DFT results

We ran DFT-r2SCAN on Mg$_{4}$Pd$_{5}$Sn$_{4}$ (R3m) and found that its states at the Fermi level per eV per atom of its element (Pd 4d) is 0.23, its states at the Fermi level per eV per atom of its element (Sn 5s) is 0.068 and its states at the Fermi level per eV per atom of its element (Sn 5p) is 0.71.